Calculated properties

With r²SCAN+rVV10 with HSE06 band edges, we obtain for a tellurium antisite on the cadmium site (Te_Cd) in ordered Mg0.2Cd0.8Te (No. 160) (at (0, 0, 0.4), Wyckoff 3a) (remark: further charges may be stable) a number of singly occupied orbitals in the +2 charge state of 0.00, a number of singly occupied orbitals in the +1 charge state of 1, a number of singly occupied orbitals in the 0 charge state of 0.00 and a number of singly occupied orbitals in the -2 charge state of 0.00.

Calculations on C16H10ClCuN5O (No. 2) with HSE06 yield a highest Cu on-site moment magnitude within atom-centered spheres of 0.68 μ_B.

Calculations on Cu1 Ni2 O8 P2 (No. 14) with r²SCAN+U and HSE06 yield a strongest IR peak position of 963 1/cm, an intensity of the strongest IR band of 1780 km/mol, an IR intensity summed over all modes of 8125 km/mol and a highest infrared-active longitudinal optical mode frequency of 1165 1/cm.

With r2SCAN, we obtain for In2 P4 Sn1 Zn1 (No. 121) a hole effective mass m_h* in the (001) plane of 0.44 m0 and a hole eff. mass (c direction) of 0.45 m0.

Calculations on Mo5GeB2 (I4/mcm) with r2SCAN yield a d_NN(B–B) of 2.13 Å, a NN Mo–B separation of 2.32 Å and a NN Mo–Ge separation of 2.60 Å.

With r2SCAN, we obtain for Cr1 Mo2 Ti1 (No. 216) a mean Bader atomic volume of titanium of 10.0 Å^3, a mean Bader atomic volume of molybdenum of 18.0 Å^3 and a mean Bader atomic volume of chromium of 13.4 Å^3.

Calculations on Ca2 Pd3 Sb2 (No. 12) with MS-PBEl (remark: doubtful: it includes the strain energy of another functional's geometry) yield an E_form of -0.79 eV/atom.

Calculations on Ba2 Pd5 Sb4 (No. 69) with r²SCAN+rVV10 yield a N_5d(E_F) of Ba in states/(eV·Ba atom) of 0.33, a N_4d(E_F) of Pd in states/(eV·Pd atom) of 0.19, a N_5s(E_F) of Sb in states/(eV·Sb atom) of 0.036 and a N_5p(E_F) of Sb in states/(eV·Sb atom) of 0.44.

Calculations on a film of α-SrTa2O6(100) on orthorhombic GdScO3(100) with r²SCAN+rVV10 with HSE06 band edges (remark: 4f levels left out) yield a valence band offset ΔE_v (positive if lower in GdScO3) of -0.46 eV and a conduction band offset ΔE_c (positive if lower in GdScO3) of -1.94 eV.

With r2SCAN, we obtain for ThPt3Si (I4mm) a mean Bader atomic volume of thorium of 20.1 Å^3, a mean Bader atomic volume of platinum of 21.0 Å^3 and a mean Bader atomic volume of silicon of 8.8 Å^3.

With r²SCAN+rVV10, we obtain for C14H8AuFeN7 (C2/m) a ⟨q_Bader⟩(Fe) of 1.35 e, a ⟨q_Bader⟩(Au) of 0.29 e, a ⟨q_Bader⟩(C) of 0.41 e, a ⟨q_Bader⟩(N) of -1.15 e and a ⟨q_Bader⟩(H) of 0.08 e.

Calculations on Ca1 Mg1 Te2 (No. 166) with LDA yield a calculated energy band gap of 1.54 eV.